First-principles data

Formula	Symmetry	Functional	Result
KLi2As	Pmmn	PET-OMat-S (machine-learned potential)	conventional cell volume (8 atoms) 189.6 Å³
Na3BaCa2Sb2Bi	Amm2	HSE06 hybrid DFT	cell volume (18 atoms) 567.2 Å³